Simulation summary

Compound & Symmetry & Case & Theory & Result \\
\hline
Cu$_{3}$POSe$_{3}$ & Cm & point defect As$_{Se}$, site at 1.0 0 0.36, multiplicity 2, Wyckoff letter a & r2SCAN with HSE06 band edges & (0/−1) defect level above the top of the valence band 0.06 eV; (0/−1) defect level below the bottom of the conduction band 1.21 eV \\
Sr3Si2As4 & C2/c & O on As's site, site 8f at 0.24 0.43 0.25 & r2SCAN+rVV10 with HSE06 band edges & (+1/0) defect level above the top of the valence band 1.47 eV; (+1/0) defect level below the bottom of the conduction band 0.03 eV \\